Computed values

HfInN2 (P4/mmm) was studied in PET-OMAD-S (machine-learned potential), where its mean coefficient of linear thermal expansion at room temperature equals 9.156 10⁻⁶/K, its thermodynamic Grüneisen parameter γth at room temperature equals 1.976, its Cp (300 K) equals 85.24 J/(mol K) and its entropy (298.15 K) equals 98.28 J/(mol K).
TiVN2 (R-3m) (1 + 1 superlattice) was studied in PBEsol+DMFT, where its linear specific heat coefficient γ equals 8.476 mJ/(mol K²).